DFT results

Fm-3m ScB12(111) on Pnma GeS(100), fit 2 / r2SCAN+rVV10 / shortest distance across: 1.95 Å / interface dipole: 1.17 eV
P41212 SiO2(100) on P4mm BaTiO3(110) / r2SCAN+rVV10 / shortest distance across: 1.60 Å